| crystal | space group | case | lab value | functional | remark | result |
|---|---|---|---|---|---|---|
| 2H-stannic sulfide | - | - | bulk modulus 29 GPa (berndtite, single crystal, linear P-V fit to 5 GPa, static compression) | vdW-DF-cx, Reuss's bound, as under hydrostatic pressure | - | bulk modulus B 24 GPa |
| InSb5Te9 | P3m1 | neutral tellurium monovacancy (V_Te) (site 5 of 9), supercell size: 45 atoms, reference: pure elements | - | DFT (LDA) | - | formation energy 1.53 eV |
| Zn2Si2As3P | C2 | - | - | DFT (r2SCAN) | - | largest electro-optic tensor element r_ij 2.90 pm/V; maximum electro-optic figure of merit n³r 100 pm/V; largest electro-optic n³r normalised to the permittivity along the field 8.14 pm/V |
| HgGa2PbCl4 | C2/m | - | - | hybrid DFT (HSE06) | - | average volume per atom 30.3 Å3/atom |
| BaGa2SiSe6 | P1 | - | - | r2SCAN+rVV10 | - | max. principal κ_L (300 K, BTE, r2SCAN) 0.99 W m⁻¹ K⁻¹ |
| non-crystalline Ge8Sb22S70 | - | - | - | r2SCAN+rVV10 | a learned potential made the glass | density (d) 3.314 g/cm^3; Young's modulus E 15.452 GPa; average coordination number 2.440; average bond length 2.357 Å; formation energy per atom -0.155 eV/atom |
| Y2VO5 | C2/c | - | - | r2SCAN+U | - | gravimetric heat capacity at constant volume (298 K) 0.503 J/g·K |
| Pd8AgAu | P2/m | - | - | DFT (PBEsol) | - | D(E) averaged from about 0.2 eV below to about 0.2 eV above E_F 1.724 states/eV per atom; shear modulus (VRH average) 50.82 GPa; Young's modulus E in the Hill approximation 140.1 GPa; Poisson's ratio (Voigt–Reuss–Hill average) 0.378; speed of sound (longitudinal, polycrystalline) 4.499 km/s; transverse sound velocity v_t of the polycrystalline aggregate 1.991 km/s |
| Mg3Pt12Sb | P4/mmm | - | - | DFT (r2SCAN) | - | Fermi-level density of states 0.74 per eV per atom |
| Hf2Rh5Ir | Pbam | - | - | DFT (r2SCAN) | - | mean Bader charge on hafnium atoms 1.81 e; mean Bader charge on rhodium atoms -0.56 e; mean Bader charge on iridium atoms -0.84 e |
| LuPtSi | Pnma | - | - | DFT (r2SCAN) | - | bare Drude plasma energy 4.28 eV; smallest eigenvalue of the unscreened plasma frequency tensor 3.51 eV; first (lowest) plasmon energy 17.25 eV; solar absorptance α_s (opaque) 48 %; fraction of daylight transmitted by a 10-nm-thick film 33 %; spectral width of the hyperbolic regime 0.00 eV |
| Sr2AgAuO4 | C2/m | +1% (100) biaxial strain, out-of-plane dimension fixed | - | DFT (PBEsol) | - | lowest zone-center optical phonon frequency (negative if imaginary) 58.83 1/cm |
| Au4Ga3Sn3 | P3m1 | - | - | DFT (r2SCAN) | - | mean Bader charge on gold atoms -0.92 e; mean Bader charge on gallium atoms 0.56 e; mean Bader charge on tin atoms 0.67 e |
| ZnZr3N | Pmmm | - | - | MACE-MPA-0 (machine-learned potential) | without LO-TO splitting | ω_max(Γ) 478 1/cm |
| Fe3RhIr2 | Cmmm | - | - | DFT (r2SCAN) | - | elastic shear modulus 93.2 GPa; elastic modulus 248 GPa; Poisson ratio (ν) 0.33; theoretical density 13.6 g/cm^3; incompressibility K 243 GPa; universal anisotropy 2.4 |
| LaZnGa3 | P-1 | neutral antisite lanthanum on the zinc sublattice (La_Zn), 30-atom supercell | - | DFT (r2SCAN) | - | D(E) averaged from about 0.4 eV below to about 0.4 eV above E_F 0.311 states/eV per atom |
| Ca2MgPt2In3 | Cm | - | - | DFT (r2SCAN) | - | calculated E_g^SOC 0.00 eV |
| 2H-molybdenum(IV) telluride | P6_3/mmc | molybdenum monovacancy (V_Mo), Δμ at the growth limit of lowest defect ΔH_f | - | r2SCAN+rVV10 with HSE06 band edges | - | defect formation energy ΔH_D,q (q = -4, E_F = E_V) 7.45 eV |
| LaIrBN | P4/nmm | - | - | DFT (r2SCAN) | - | ⟨V_Bader⟩(La) 19.1 Å³; ⟨V_Bader⟩(Ir) 17.6 Å³; ⟨V_Bader⟩(B) 5.0 Å³; ⟨V_Bader⟩(N) 15.2 Å³ |
| FeMo4S8 | P3m1 | - | - | DFT (PBEsol) | - | elastic shear modulus 36 GPa; elastic modulus 86 GPa |
| TlHgInCl2 | P21/m | - | - | r2SCAN+rVV10 shifted to the HSE06 gap | - | RI at 589 nm (vibration direction 35° from a) 2.81; refractive index at 589 nm at 30° to the c axis 3.21; real part of the refractive index for E ∥ b at 589 nm 3.23 |
| Ba3Pd2In9 | Immm | - | - | DFT (r2SCAN) | - | reflectivity at 450 nm 55 %; reflectivity at 550 nm 57 %; reflectivity at 633 nm 57 %; reflectivity at 650 nm 58 % |
| Zr3Zn4Se | I4/mcm | - | - | DFT (r2SCAN) | - | Fermi-level DOS projected onto Zr 4d orbitals (per eV per Zr atom) 1.25; Fermi-level DOS projected onto Zn 3d orbitals (per eV per Zn atom) 0.022; Fermi-level DOS projected onto Se 4p orbitals (per eV per Se atom) 0.063 |
| sodium potassium niobate | Pm | - | - | DFT (r2SCAN) | - | principal component of the electric field gradient at the potassium site -0.131 ×10²¹ V/m²; quadrupole asymmetry parameter for potassium 0.05; magnitude of e²qQ/h at the K site 0.191 MHz; highest K NQR frequency 0.096 MHz; principal component of the electric field gradient at the sodium site 0.181 ×10²¹ V/m²; quadrupole asymmetry parameter for sodium 0.00 |
| YAgTe2 | P3m1 | - | - | r2SCAN+rVV10 | - | 298 K rms displacement ⟨u_c²⟩^(1/2) of silver atoms 0.143 Å; root mean square atomic displacement (Ag, ⊥ c, 298 K) 0.170 Å; 298 K rms displacement ⟨u_c²⟩^(1/2) of yttrium atoms 0.136 Å; root mean square atomic displacement (Y, ⊥ c, 298 K) 0.113 Å; 298 K rms displacement ⟨u_c²⟩^(1/2) of tellurium atoms 0.114 Å; root mean square atomic displacement (Te, ⊥ c, 298 K) 0.120 Å |
| Ca4NF5 | Immm | - | - | DFT (r2SCAN) | - | bulk modulus B 72 GPa |
| β-trisilicon tetranitride | - | germanium–phosphorus complex (Ge_Si–P_Si) | - | DFT (r2SCAN) | - | (+/-) thermodynamic transition level above the valence band edge 3.29 eV |
| TaGa3 | I4/mmm | holes | - | r2SCAN with spin–orbit coupling | The undoped crystal's own electrons and holes change the coefficient by 10 μV/K or more up to 10²¹ per cm³ at 300 K, up to 10²¹ at 600 K and up to 10²¹ at 900 K, and the second set's often at heavier doping and lower temperature too. Those values, of which some even have their sign reversed, hang on the overlap, and on giving electrons and holes the same relaxation time. HSE06 gives these bands no gap | thermoelectric power at 900 K and a carrier density of 1e+18 cm⁻³ -30 μV K⁻¹; thermoelectric power at 900 K and a carrier density of 1e+19 cm⁻³ -30 μV K⁻¹; thermoelectric power at 900 K and a carrier density of 1e+20 cm⁻³ -26 μV K⁻¹; thermoelectric power at 900 K and a carrier density of 1e+21 cm⁻³ 15 μV K⁻¹ |
| alpha-magnesium pyrovanadate | - | substitutional cobalt impurity at the magnesium site (Co_Mg), Wyck. 4e, frac. coords 0.15 0.12 0.46, defect's lowest-energy growth limit | - | r2SCAN with HSE06 band edges | - | defect formation energy ΔH_D,q (q = +2, E_F = E_V) -2.83 eV; defect formation energy ΔH_D,q (q = +1, E_F = E_V) -2.15 eV; defect formation energy ΔH_D,q (q = 0, E_F = E_V) -0.02 eV; defect formation energy ΔH_D,q (q = -1, E_F = E_V) 3.99 eV |
| Ca3Ge2P4 | P2_1/c | germanium monovacancy (V_Ge), site multiplicity 4, Wyckoff letter e, coordinates 0.21 0.63 0.03 | - | r2SCAN with HSE06 band edges | - | (2+/0) thermodynamic transition level above the valence band edge 0.58 eV; (2+/0) thermodynamic transition level below the conduction band edge 0.79 eV |
| Rb3CaF6 | P-1 | - | - | DFT (r2SCAN) | - | effective mass of electrons at an angle of 9° to [111] 6.3 m_0; m_e* (8° from [100]) 15 m_0 |
| Ag3CdHg2P3S12 | C2 | - | - | HSE12 | doubtful: it includes the strain energy of another functional's geometry | ΔH_mix relative to AgHgPS4 (I-4) and AgCdPS4 (I-4) -0.091 meV per atom |